Simulation summary

Calculations on Dy3Au4Si4 (Immm) with r2SCAN (remark: 4f moments left out) yield a magnetic moment of 0.00 μB/formula unit.
Calculations on chromium dihydride (CrH2) (No. 139) with r2SCAN yield a magnetic moment of 0.00 μB/formula unit.
With r²SCAN+rVV10, we obtain for Zr2AsF2 (P-3m1) a magnetic moment of 0.00 μB/formula unit.
Calculations on Tl3InSb2Te2Se4 (No. 156) with r2SCAN yield a magnetic moment of 0.00 μB/formula unit.
With r²SCAN+U, we obtain for CrRhF6 (No. 149) a magnetic moment of 0.00 μB/formula unit.
With r2SCAN, we obtain for Ni4MnGe3 (No. 229) (remark: not the ground state) a magnetic moment of 4.5 μB/formula unit.
Calculations on CaMnRhAs2 (No. 119) with r2SCAN yield a magnetic moment of 0.00 μB/formula unit.
Calculations on La17ScZn17GeSi18 (No. 6) with r2SCAN yield a magnetic moment of 0.00 μB/formula unit.
Calculations on Co2PdBr6 (No. 15) with r²SCAN+U+rVV10 yield a magnetic moment of 0.00 μB/formula unit.
With HSE06, we obtain for Fe4Al3Ge (No. 229) (remark: another spin order may be lower) a magnetic moment of 2.68 μB/formula unit.
With r²SCAN+rVV10, we obtain for Cs2SrCaBr6 (No. 87) a magnetic moment of 0.00 μB/formula unit.
Calculations on Pb2FeSnO6 (No. 123) with r2SCAN (remark: another spin order may be lower) yield a magnetic moment of 3.96 μB/formula unit.